Computed values

Task: estimate the AMSET without the carriers' screening of phonons (r2SCAN's bands fitted to HSE06's, with spin-orbit coupling) result for tetragonal Sr4PtAs2 (space group I-42d) (temperature: 900, bands: hse06, carriers: electrons, doping: 19).
Answer: thermoelectric power from AMSET for 10¹⁹ electrons/cm³ at 900 K -518 uV/K, (S²σ)_max (n-type, T = 900 K, AMSET) 9.2 μW/(cm K²), n-type PF_max at 900 K (AMSET, best axis) 20.7 μW/(cm K²), AMSET n-type PF_best/PF_worst at 900 K and the optimal doping for the best axis 6.1 and zT_max (n-type, 900 K, assumed κ_lat) 0.71

Q: What does AMSET without the carriers' screening of phonons (r2SCAN's bands fitted to HSE06's, with spin-orbit coupling) give for 2H-WTe2 (space group P63/mmc) (temperature: 900, bands: hse06, carriers: electrons, doping: 19)?
A: The thermoelectric power from AMSET for 10¹⁹ electrons/cm³ at 900 K is -529 uV/K, the (S²σ)_max (n-type, T = 900 K, AMSET) is 128.4 μW/(cm K²), the n-type PF_max at 900 K (AMSET, best axis) is 173.8 μW/(cm K²), the AMSET n-type PF_best/PF_worst at 900 K and the optimal doping for the best axis is 4.6 and the zT_max (n-type, 900 K, assumed κ_lat) is 4.60.